Calculated properties

We ran DFT-r2SCAN on Hf$_4$Ir$_2$In$_5$ in P2/m and found that its colour CIELAB (L*) is 78, its colour CIELAB (a*) is 0.00, its colour CIELAB (b*) is 2 and its colour CIELAB (C*) is 3.

When Y3Rh5Si2 in P4/mbm is calculated with DFT-r2SCAN, the colour CIELAB (L*) is 75, the colour CIELAB (a*) is 3, the colour CIELAB (b*) is 12 and the colour CIELAB (C*) is 13.

We ran DFT-r2SCAN on Mg$_4$TaRh$_5$ in P4/mmm and found that its colour CIELAB (L*) is 77, its colour CIELAB (a*) is -1, its colour CIELAB (b*) is 4 and its colour CIELAB (C*) is 4.

When Sc$_2$MgPt$_4$In in P4/mmm is calculated with DFT-r2SCAN, the colour CIELAB (L*) is 79, the colour CIELAB (a*) is 9, the colour CIELAB (b*) is 23 and the colour CIELAB (C*) is 25.

We ran DFT-r2SCAN on Zr$_3$Ir$_2$AuZn$_3$ in P$\bar{6}$2m and found that its colour CIELAB (L*) is 79, its colour CIELAB (a*) is -3, its colour CIELAB (b*) is 1 and its colour CIELAB (C*) is 3.

When Ti$_2$Zn$_2$Al in Cmmm is calculated with DFT-r2SCAN, the colour CIELAB (L*) is 77, the colour CIELAB (a*) is -1, the colour CIELAB (b*) is 3 and the colour CIELAB (C*) is 3.

We ran DFT-r2SCAN on Sr$_2$NiPt$_3$Ga$_4$ in P$\bar{4}$m2 and found that its colour CIELAB (L*) is 83, its colour CIELAB (a*) is 2, its colour CIELAB (b*) is 4 and its colour CIELAB (C*) is 5.

When V-phase Mg$_2$Cu$_6$Al$_5$ is calculated with DFT-r2SCAN, the colour CIELAB (L*) is 84, the colour CIELAB (a*) is -3, the colour CIELAB (b*) is -5 and the colour CIELAB (C*) is 5.

We ran DFT-r2SCAN on Sc$_4$Ag$_2$ZnGa in R$\bar{3}$m and found that its colour CIELAB (L*) is 72, its colour CIELAB (a*) is 1, its colour CIELAB (b*) is 0.00 and its colour CIELAB (C*) is 1.

We ran DFT-r2SCAN on RhIr in C2/m and found that its colour CIELAB (L*) is 88, its colour CIELAB (a*) is -2, its colour CIELAB (b*) is 2 and its colour CIELAB (C*) is 2.

We ran r2SCAN+rVV10 on anti-Th3P4-type Pr$_4$As$_3$ and found that its colour CIELAB (L*) is 67, its colour CIELAB (a*) is 0.00, its colour CIELAB (b*) is 3 and its colour CIELAB (C*) is 3.

We ran DFT-r2SCAN on Ca$_3$PdCu$_8$ in R3m and found that its colour CIELAB (L*) is 80, its colour CIELAB (a*) is 0.00, its colour CIELAB (b*) is 2 and its colour CIELAB (C*) is 2.

We ran DFT-r2SCAN on Mn$_3$Co$_3$Si$_2$ in R3m and found that its colour CIELAB (L*) is 76, its colour CIELAB (a*) is -4, its colour CIELAB (b*) is 4 and its colour CIELAB (C*) is 5.

We ran r2SCAN+rVV10 on SbAs$_2$P in R3m and found that its colour CIELAB (L*) is 81, its colour CIELAB (a*) is 1, its colour CIELAB (b*) is -2 and its colour CIELAB (C*) is 2.

We ran DFT-r2SCAN on AgPd$_2$Te$_2$ in C2/m and found that its colour CIELAB (L*) is 74, its colour CIELAB (a*) is 11, its colour CIELAB (b*) is 18 and its colour CIELAB (C*) is 21.

When CaAg$_{10}$Zn$_2$ in Fmmm is calculated with DFT-r2SCAN, the colour CIELAB (L*) is 94, the colour CIELAB (a*) is 0.00, the colour CIELAB (b*) is 3 and the colour CIELAB (C*) is 3.

We ran DFT-r2SCAN on Y$_2$CuIn$_8$ in P4/mmm and found that its colour CIELAB (L*) is 87, its colour CIELAB (a*) is 0.00, its colour CIELAB (b*) is 2 and its colour CIELAB (C*) is 2.

When La12MgNi6 in Im-3 is calculated with DFT-r2SCAN, the colour CIELAB (L*) is 81, the colour CIELAB (a*) is -1, the colour CIELAB (b*) is 5 and the colour CIELAB (C*) is 5.

When Ba$_2$Cu$_5$Zn$_{12}$ in R$\bar{3}$m is calculated with DFT-r2SCAN, the colour CIELAB (L*) is 87, the colour CIELAB (a*) is -2, the colour CIELAB (b*) is 2 and the colour CIELAB (C*) is 2.

When Mg$_3$TiPt$_2$ in Fd$\bar{3}$m is calculated with DFT-r2SCAN, the colour CIELAB (L*) is 82, the colour CIELAB (a*) is -2, the colour CIELAB (b*) is 2 and the colour CIELAB (C*) is 3.

We ran DFT-r2SCAN on Co$_3$Cu$_2$Ga$_8$ in Cmmm and found that its colour CIELAB (L*) is 75, its colour CIELAB (a*) is 1, its colour CIELAB (b*) is -3 and its colour CIELAB (C*) is 3.

We ran DFT-r2SCAN on ScZrIn$_6$ in P4/mmm and found that its colour CIELAB (L*) is 84, its colour CIELAB (a*) is -2, its colour CIELAB (b*) is 6 and its colour CIELAB (C*) is 6.

When Ta5Ru in P4/mmm is calculated with DFT-r2SCAN, the colour CIELAB (L*) is 80, the colour CIELAB (a*) is 1, the colour CIELAB (b*) is 4 and the colour CIELAB (C*) is 4.

We ran DFT-r2SCAN on HfTi$_3$C$_2$Sb$_2$ in P3m1 and found that its colour CIELAB (L*) is 77, its colour CIELAB (a*) is 3, its colour CIELAB (b*) is 12 and its colour CIELAB (C*) is 13.